First-principles data

At the r2SCAN+rVV10 level, K4 Pb1 Se6 Si2 in C2 shows an average Bader volume of K of 21.7 Å^3, an average Bader volume of Pb of 27.6 Å^3, an average Bader volume of Si of 11.2 Å^3 and an average Bader volume of Se of 40.6 Å^3.
At the r2SCAN+U+rVV10 level, Cs2LiCu2Br6 in C2/m shows an average Bader volume of Cs of 38.5 Å^3, an average Bader volume of Li of 3.9 Å^3, an average Bader volume of Cu of 13.8 Å^3 and an average Bader volume of Br of 36.8 Å^3.
According to r2SCAN+rVV10, C24H44N2O4 in P-1 has an average Bader volume of C of 8.2 Å^3, an average Bader volume of H of 6.4 Å^3, an average Bader volume of O of 17.8 Å^3 and an average Bader volume of N of 14.0 Å^3.
At the r2SCAN level, Ir4 Mn1 Si3 Zr2 in P-4m2 shows an average Bader volume of Zr of 14.1 Å^3, an average Bader volume of Mn of 10.5 Å^3, an average Bader volume of Ir of 22.9 Å^3 and an average Bader volume of Si of 9.4 Å^3.
At the r2SCAN level, Rh2GaAs in P21/c shows an average Bader volume of Rh of 16.6 Å^3, an average Bader volume of Ga of 13.1 Å^3 and an average Bader volume of As of 14.9 Å^3.
At the r2SCAN level, C1 O3 Ra1 in Pnma shows an average Bader volume of Ra of 28.6 Å^3, an average Bader volume of C of 3.2 Å^3 and an average Bader volume of O of 16.8 Å^3.
At the r2SCAN level, As2 Co1 Ti6 in P-62m shows an average Bader volume of Ti of 11.9 Å^3, an average Bader volume of Co of 20.9 Å^3 and an average Bader volume of As of 23.4 Å^3.
At the r2SCAN level, Ba1 Cu2 Mg5 in Immm shows an average Bader volume of Ba of 30.6 Å^3, an average Bader volume of Mg of 13.2 Å^3 and an average Bader volume of Cu of 46.5 Å^3.